InSb3Se2Te4 (Cm) by PET-MAD-S 1.6 (machine-learned potential) -> unit-cell volume (Z = 2) 636.5 Å³
Bi2Sr3Se6 (C2/m) by DFT (r2SCAN) -> unit-cell volume (Z = 4) 1340 Å³, volume per atom 30.46 Å³
Pd2Cd (P63/mmc) by DFT (PBE) -> unit-cell volume 424.9 Å³, number of atoms in the cell 24
Al3PAs2 (I-4m2) by DFT (PBE) -> unit-cell volume (12 atoms) 271.3 Å³
Au2CaSi2 (I4/mmm) by PET-MAD-S 1.6 (machine-learned potential) -> unit-cell volume (10 atoms) 189.7 Å³
NiLi4N2 (Immm) by r2SCAN+rVV10 (remark: not the ground state) -> unit-cell volume 170.6 Å³, number of atoms in the cell 14, volume per atom 12.18 Å³
Zr2SrPbO6 (P4/mmm) by DFT (PBE) -> unit-cell volume 145.9 Å³, number of atoms in the cell 10, volume per atom 14.59 Å³
SrSnS3 (Cmcm) by DFT (r2SCAN) -> unit-cell volume 462.2 Å³, number of atoms in the cell 20, volume per atom 23.11 Å³
Al8Fe4Sm (P1) by DFT (r2SCAN) -> unit-cell volume (26 atoms) 389.5 Å³
Ga2ZnP4 (P21/c) by DFT (r2SCAN) -> unit-cell volume (Z = 8) 1120 Å³
SnPbNiSr (Cmcm) by DFT (PBE) -> unit-cell volume 417.6 Å³, number of atoms in the cell 16
YInS3 (P212121) by HSEsol -> unit-cell volume (Z = 4) 427.6 Å³
GeSi4C5 (R3m) by DFT (r2SCAN) -> unit-cell volume (hexagonal axes, 30 atoms) 319.2 Å³, volume per atom 10.64 Å³
V2MnCs2O6Br2 (Cmm2) by r2SCAN+U -> unit-cell volume (Z = 2) 579.8 Å³, volume per atom 22.30 Å³
Al5Li13 (P-3m1) by DFT (PBEsol) -> unit-cell volume 295.3 Å³, number of formula units Z 1, volume per atom 16.41 Å³
Cu by RPBE -> unit-cell volume 49.64 Å³, number of atoms in the cell 4